First-principles data

(010) Sc3RuRh2Ge3 surface in Amm2, Sc-terminated, with Ge beneath by DFT (r2SCAN) => tensile surface stress τ averaged over in-plane directions 2.7 N/m
CaTaRh2 in P4/mmm, (001) surface, ending in half a plane of Ca over Rh by DFT (r2SCAN) => tensile surface stress τ averaged over in-plane directions 2.3 N/m
(100) ErPS surface in Pnma, P-terminated, with ErS beneath by DFT (r2SCAN) (remark: 4f levels left out) => tensile surface stress τ averaged over in-plane directions 1.0 N/m
Zr4RhIr in I422, (110) surface, ending in half a plane of Zr over Zr by DFT (r2SCAN) => tensile surface stress τ averaged over in-plane directions 1.9 N/m
(001) Pt4Zn3Al surface in I4/mmm, terminated by half a plane of Zn, with 2 Pt beneath by DFT (r2SCAN) => tensile surface stress τ averaged over in-plane directions 0.5 N/m
SrPtSi in P213, (110) surface, ending in Sr over SrPtSi by DFT (r2SCAN) => tensile surface stress τ averaged over in-plane directions 0.5 N/m
(11-2) MnPS3 surface in C2/m, terminated by S (out of PS), with S, Mn, P (out of PS) and S beneath by r2SCAN+rVV10 => tensile surface stress τ averaged over in-plane directions 0.2 N/m
(10-11) Chevrel-phase Mo3Se4 surface, Se-terminated, with Se and Mo beneath by DFT (r2SCAN) => tensile surface stress τ averaged over in-plane directions 0.1 N/m
(100) MgPdAgGa surface in F-43m, terminated by half a plane of PdAg, with MgGa beneath by DFT (r2SCAN) => tensile surface stress τ averaged over in-plane directions 1.4 N/m
(001) RbY(SeO3)Cl2 surface in P-1, Rb-terminated, with Cl, Cl, Se, O and O beneath by DFT (r2SCAN) => tensile surface stress τ averaged over in-plane directions 0.0 N/m
(111) MgAg2In surface in Fm-3m, terminated by half a plane of In, with Ag beneath by DFT (r2SCAN) => tensile surface stress τ averaged over in-plane directions 1.3 N/m
GeTe in Pnma, (101) surface, ending in Ge over Ge by r2SCAN+rVV10 => tensile surface stress τ averaged over in-plane directions 0.7 N/m
(11-20) hexagonal BaVS3 surface in P6_3/mmc, S-terminated, with BaVS beneath by DFT (r2SCAN) => tensile surface stress τ averaged over in-plane directions 0.3 N/m
(010) BiTe2 surface in C2/m, BiTe2-terminated, with BiTe2 beneath by r2SCAN+rVV10 => tensile surface stress τ averaged over in-plane directions 0.2 N/m
Sc6SiTe5 in C2/m, (010) surface, ending in Te over Te and 2 Sc by DFT (r2SCAN) => tensile surface stress τ averaged over in-plane directions 1.0 N/m
Bi3O5 in C2/m, (110) surface, ending in O over Bi by DFT (r2SCAN) => tensile surface stress τ averaged over in-plane directions 0.8 N/m
La5Ir2 in C2/c, (001) surface, ending in LaIr over La by DFT (r2SCAN) => tensile surface stress τ averaged over in-plane directions 0.8 N/m
HoCoGe2 in Cmcm, (010) surface, ending in Ge over Ho by DFT (r2SCAN) => tensile surface stress τ averaged over in-plane directions 0.7 N/m
(20-1) AgCuZrTe3 surface in C2/m, Te-terminated, with Te and Zr beneath by r2SCAN+rVV10 => tensile surface stress τ averaged over in-plane directions 0.4 N/m
(01-12) LaCr6S8 surface in R-3, terminated by half a plane of S, with Cr beneath by DFT (r2SCAN) => tensile surface stress τ averaged over in-plane directions 0.8 N/m
(10-10) K2GeF6 surface in P6_3mc, terminated by half a plane of K, with F beneath by DFT (r2SCAN) => tensile surface stress τ averaged over in-plane directions -0.3 N/m
(110) LaNi2Al3 surface in Cmcm, Al-terminated, with La beneath by DFT (r2SCAN) => tensile surface stress τ averaged over in-plane directions 1.6 N/m
(01-12) Ba3SrBiO6 surface in R-3, terminated by half a plane of Ba2Sr2, with O beneath by DFT (r2SCAN) => tensile surface stress τ averaged over in-plane directions 1.2 N/m
Ti2OF5 in I4/mmm, (110) surface, ending in half a plane of F over Ti2OF3 by DFT (r2SCAN) => tensile surface stress τ averaged over in-plane directions 1.2 N/m